Calculated properties

| formula | symmetry | system | theory | remark | result |
|---|---|---|---|---|---|
| In₃Ga₂As₂Sb₃(11-20) surface | R3m | film thickness 4.4 Å | HISS | - | theoretical smallest direct gap 2.251 eV |
| BaNd₂NiO₅(100) surface | Immm | terminated by BaNd₂NiO₅ over BaNd₂NiO₅ | r2SCAN+U | - | outer atoms move out from slab middle (Nd) -0.06 Å; outer atoms move out from slab middle (Ni) -0.04 Å; outer atoms move out from slab middle (Ba) -0.42 Å |
| Rb₄Th₂(P₂Se₆)₃ | P-1 | Sb on the Se site (Sb(Se)), atomic position 2i: 0.11, 0.27, 0.83 | r2SCAN+rVV10 with HSE06 band edges | - | zero phonon line (hole capture at charge -1) 1.27 eV; relaxation energy (hole capture at charge -1) 0.35 eV; mean phonon energy (hole capture at charge -1) 18 meV; lower bound on the Huang Rhys factor (hole capture at charge -1) 19.7; classical barrier to nonradiative capture (hole capture at charge -1) 0.60 eV; emission peak if radiative (hole capture at charge -1) 0.92 eV |
| C₁₁H₁₅N₅S | P-1 | - | r2SCAN+rVV10 | - | formation energy -0.06 eV/atom |
| half-Heusler hafnium nickel stannide | F-43m | - | r²SCAN | signs depend on the cell's orientation | ions' part of the Pockels coefficient (r41) -0.57 pm/V |
| Sc₂Hf₃Fe₂ | C2/m | - | r²SCAN | - | magnetic moment 0.00 μB/atom |
| Pt₅Ni₃Si₈ | Pm | Co on the Ni site (Co(Ni)) (site 1 of 3), site fraction 1/6 | r²SCAN | - | lattice constant a 5.416 Å; lattice constant b 3.495 Å; lattice constant c 11.71 Å; mean distance from the doped site to its 10 nearest neighbours 2.524 Å; change in volume per atom -0.307 % |
| Zn5Se4S | I-4 | - | r2SCAN with spin-orbit coupling | - | split-off energy of the valence edge in r2SCAN 0.316 eV; spin splitting at the valence edge in r2SCAN 0.000 meV; linear coefficient of the valence edge's spin splitting in r2SCAN 0.02 eV Å; share of Rashba's pattern in the valence edge's spins in r2SCAN 0.00 %; spin splitting at the conduction edge in r2SCAN 0.000 meV |
| Tl₂TcCl₆ | Fm-3m | - | WC | - | density of states within about 0.4 eV of the Fermi level 0.824 states/eV per atom |
| Y3Cu4In7 | C2/m | - | r²SCAN | - | absorption of a small sphere in water (400 to 700 nm) 15 μm²/μm³; absorption of a small sphere in water (700 to 1350 nm) 4.3 μm²/μm³ |
| K₂Li₂SiO₄ | P-1 | - | r²SCAN | - | theoretical least direct gap 5.04 eV |
| Co5RhS8 | F-43m | - | r²SCAN | - | electrons per atom (filled shells, Co 3d) 7.6; band centre from the valence band top (filled shells, Co 3d) -2.14 eV; electrons per atom (filled shells, Rh 4d) 8.0; band centre from the valence band top (filled shells, Rh 4d) -2.87 eV; electrons per atom (filled shells, S 3p) 4.5; band centre from the valence band top (filled shells, S 3p) -4.41 eV |
| K₂YbCl₄ | I4/mmm | - | PET-OMat-S (machine-learned potential) | without LO-TO splitting | highest zone-center phonon 271 cm-1 |
| gamma-Ge3N4 | Fd-3m | start: r²SCAN | G0W0 from r2SCAN | - | least direct gap by G0W0 from r2SCAN 3.72 eV; excess of the least direct gap over the band gap by G0W0 from r2SCAN 0.07 eV |
| ZrFe4Sb | F-43m | - | r²SCAN | - | mean Bader charge (Zr) 1.42 e; mean Bader charge (Fe) -0.23 e; mean Bader charge (Sb) -0.51 e |
| SrAg₃F₆ | Cmmm | - | r²SCAN | - | volume 16.9 Å³/atom |
| Ba₃Ir₄Zn₄ | I-43m | - | r²SCAN | - | bulk modulus 82 GPa |
| Pd₂Au₃CuSn₆(110) surface | C2/m | film thickness 12.3 Å | r²SCAN | - | density of states within about 0.2 eV of the Fermi level 0.438 states/eV per atom |
| VNiIr2 | P4/mmm | - | r²SCAN | - | unscreened plasma energy of free electrons 4.92 eV; least unscreened plasma energy over polarisations 4.69 eV; plasmonic quality −ε1/ε2 at 633 nm 0.08; sunlight absorbed by an opaque piece 31 %; daylight through a 10 nm film 7 %; width of hyperbolic range 0.00 eV |
| Au₄CuGa₂(010) surface | Pbam | film thickness 12.0 Å | HSEsol | - | work function 4.78 eV |
| V3W2Mo3 | Immm | - | r²SCAN | - | colour CIELAB (L*) 81; colour CIELAB (a*) 0.00; colour CIELAB (b*) 2; colour CIELAB (C*) 2 |
| TiOs₃O₈ | Immm | - | r²SCAN | - | shear modulus 104 GPa; Young's modulus 276 GPa |
| TiSiO₄ (titanium orthosilicate) | P2/c | - | BEEF-vdW | - | electron effective mass 1.75 m_e |
| SiO2 | Cc | - | r²SCAN | - | elastic constant (C44) 27.2 GPa; elastic constant (C55) 34.2 GPa; elastic constant (C66) 15.7 GPa; elastic constant (C15) -1.5 GPa; elastic constant (C25) -22.6 GPa; elastic constant (C35) -2.9 GPa |